Calculated properties

| formula | symmetry | functional | reflectance at 450 nm [%] | reflectance at 550 nm [%] | reflectance at 633 nm [%] | reflectance at 650 nm [%] |
|---|---|---|---|---|---|---|
| Rh$_{6}$Ga$_{5}$Ge | Cmmm, #65 | r2SCAN | 49 | 49 | 48 | 48 |
| Pt$_{12}$AlSn$_{3}$ | P4/mmm, #123 | r2SCAN | 61 | 62 | 62 | 61 |
| Cu4Ag | P4/nmm | r2SCAN | 63 | 68 | 76 | 79 |
| LaTiIr$_{2}$Zn | I$\bar{4}$m2, #119 | r2SCAN | 54 | 52 | 55 | 53 |
| TiW$_{2}$B$_{2}$ | P4/mbm, #127 | r2SCAN | 52 | 57 | 56 | 56 |
| RuRh$_{2}$In$_{4}$ | I4/mmm, #139 | r2SCAN | 46 | 56 | 58 | 58 |
| IrInSn | F$\bar{4}$3m, #216 | r2SCAN | 41 | 43 | 41 | 44 |
| LaPtAgAl$_{2}$ | P4/nmm, #129 | r2SCAN | 55 | 55 | 59 | 61 |
| Mg$_{7}$Zn$_{5}$ | C2/m, #12 | r2SCAN | 86 | 86 | 85 | 84 |
| AgInBi | F$\bar{4}$3m, #216 | r2SCAN+rVV10 | 68 | 70 | 78 | 79 |
| Sc2NiGa3 | Cm | r2SCAN | 49 | 46 | 49 | 50 |
| TaFe$_{2}$B$_{2}$ | I4/mmm, #139 | r2SCAN | 52 | 53 | 55 | 55 |
| Zr$_{3}$Ni$_{2}$IrZn$_{3}$ | P$\bar{6}$2m, #189 | r2SCAN | 54 | 53 | 46 | 45 |
| Li$_{2}$BaAl$_{2}$Ge$_{2}$ | R$\bar{3}$m, #166 | r2SCAN | 49 | 52 | 52 | 50 |
| MgZrZn$_{4}$ | P6/mmm, #191 | r2SCAN | 46 | 52 | 48 | 47 |
| Dy$_{5}$Au$_{2}$Sb | I4/mcm, #140 | r2SCAN | 40 | 46 | 52 | 54 |
| Mg$_{5}$Pd$_{3}$Ag | P6$_{3}$/mcm, #193 | r2SCAN | 55 | 74 | 82 | 83 |
| CaNiGe$_{2}$ | Immm, #71 | r2SCAN | 43 | 46 | 53 | 53 |
| Co2Al | Cmmm | r2SCAN | 49 | 50 | 59 | 61 |
| TiNbMn$_{2}$ | P4/mmm, #123 | r2SCAN | 59 | 58 | 55 | 54 |
| CsSnI$_{4}$ | Cmcm, #63 | r2SCAN+rVV10 | 20 | 18 | 15 | 15 |
| ScAg6Zn8 | R-3 | r2SCAN | 70 | 70 | 73 | 73 |
| Sc4AsPTe2 | P2/m | r2SCAN | 32 | 33 | 34 | 34 |
| Y2ScPd2 | P4/mbm | r2SCAN | 42 | 55 | 59 | 60 |
| Ba3Pd2Bi4 | C2/m | r2SCAN+rVV10 | 46 | 45 | 47 | 47 |
| La2Ir4GaAs3 | P-4m2 | r2SCAN | 45 | 43 | 46 | 47 |
| L11 AgSbTe$_{2}$ | - | r2SCAN+rVV10 | 78 | 76 | 70 | 68 |
| Mg$_{4}$ZnGa$_{2}$ | R$\bar{3}$m, #166 | r2SCAN | 73 | 77 | 75 | 74 |
| Ti$_{3}$Ni$_{2}$Ga$_{3}$ | P$\bar{6}$2m, #189 | r2SCAN | 55 | 56 | 57 | 56 |
| SrMgPtZn$_{2}$ | Imm2, #44 | r2SCAN | 57 | 68 | 73 | 73 |
| AuAsTeO$_{6}$ | P$\bar{3}$1c, #163 | r2SCAN | 11 | 15 | 14 | 14 |
| TaNb2In | P4/mmm | r2SCAN | 50 | 61 | 62 | 62 |